formula & space group & case & functional & result \\
\hline
CuAlSeS & I2$_1$2$_1$2$_1$, #24 & magnesium incorporated on the aluminum sublattice ($\mathrm{Mg_{Al}}$) & r2SCAN with HSE06 band edges & (0/1-) defect level above the top of the valence band 0.15 eV; (0/1-) defect level below the bottom of the conduction band 2.47 eV \\
BaHI$_3$O$_9$ & P2$_1$/c, #14 & potassium incorporated on the barium sublattice ($\mathrm{K_{Ba}}$), in equilibrium with the phases into which the crystal would decompose & r2SCAN with HSE06 band edges & ΔE$_f$(q = 0) with the Fermi energy at the VBM 1.05 eV; ΔE$_f$(q = -1) with the Fermi energy at the VBM 2.18 eV \\